Simulation summary

## WRh<sub>3</sub> (P6<sub>3</sub>/mmc)
HSEsol results
unit cell volume (Z = 2): 108.4 Å³
volume per atom: 13.55 Å³

## La<sub>2</sub>NiSiO<sub>6</sub> (P4/mmm)
PET-OMat-S (machine-learned potential) results
cell volume: 112.7 Å³
number of formula units Z: 1

## TiMoRu<sub>6</sub> (P-6m2)
PET-MAD-S 1.6 (machine-learned potential) results
unit cell volume (Z = 1): 112.0 Å³

## Lu3TaO4N2 (P21)
HSE results
unit-cell volume (Z = 2): 252.0 Å³

## AgPtSbS<sub>2</sub> (Cmc2<sub>1</sub>)
r²SCAN results
unit cell volume (Z = 4): 423.0 Å³

## SnGe<sub>3</sub>AsS<sub>2</sub>Cl (Pm)
rev-vdW-DF2 results
volume of the unit cell: 188.6 Å³
number of atoms in the cell: 8

## Sc<sub>2</sub>Zn<sub>3</sub>Ge (R-3m)
AM05 results
volume of the conventional unit cell (hexagonal axes): 294.9 Å³
number of formula units Z: 3

## GeSi<sub>3</sub> (R3m)
GGA-PBEsol results
unit cell volume (hexagonal axes): 247.6 Å³
number of atoms in the cell: 12

## SnSiWO<sub>6</sub> (R3)
PET-OMat-S (machine-learned potential) results
cell volume V (hexagonal axes): 363.3 Å³
number of formula units Z: 3
volume per atom: 13.45 Å³

## ZrMoN<sub>2</sub> (P4/mmm)
MS2 results
unit-cell volume (Z = 1): 44.05 Å³

## FeNiAu<sub>2</sub> (P4mm)
PET-OMat-S (machine-learned potential) results
cell volume V: 58.95 Å³
number of atoms in the cell: 4

## alpha-manganese(II) selenide
AM05 results
remark: not the ground state
cell volume V: 148.5 Å³
number of formula units Z: 4
volume per atom: 18.56 Å³

## BeZn2Se2Te (P3m1)
GGA-PBEsol results
unit cell volume: 267.8 Å³
number of formula units Z: 2

## Mg<sub>4</sub>Ti<sub>4</sub>FeRu<sub>3</sub>Ni<sub>4</sub> (P-43m)
PET-OMat-S (machine-learned potential) results
cell volume: 223.0 Å³
number of formula units Z: 1

## SrNi3O6 (C2/m)
r2SCAN+rVV10 results
unit cell volume: 240.6 Å³
number of formula units Z: 2
volume per atom: 12.03 Å³

## Cu<sub>2</sub>TaO<sub>3</sub> (P2/c)
r²SCAN results
unit-cell volume (Z = 12): 935.3 Å³

## Ba2Mn2CoNiP4 (C222)
r2SCAN+rVV10 results
unit cell volume (20 atoms): 355.9 Å³
volume per atom: 17.80 Å³

## Fr<sub>2</sub>SiP<sub>2</sub> (Ibam)
r2SCAN+rVV10 results
unit cell volume: 678.8 Å³
number of formula units Z: 4

## Mg4Te3O (P-43m)
HSE results
unit cell volume (8 atoms): 209.7 Å³

## MgSb4Te4 (P-3m1)
r2SCAN+rVV10 results
cell volume (Z = 2): 559.6 Å³

## TaNi<sub>5</sub> (F-43m)
EAM (force field) results
unit cell volume: 284.6 Å³
number of atoms in the cell: 24

## Rh<sub>2</sub>AlGe<sub>2</sub> (P-3m1)
r²SCAN results
unit cell volume (5 atoms): 77.75 Å³
volume per atom: 15.55 Å³

## ZrPd<sub>2</sub>Cu (I4/mmm)
r²SCAN results
unit cell volume (Z = 2): 124.1 Å³

## Ta<sub>3</sub>SeIBr<sub>6</sub> (P3m1)
r2SCAN+rVV10 results
unit cell volume: 290.5 Å³
number of formula units Z: 1
volume per atom: 26.41 Å³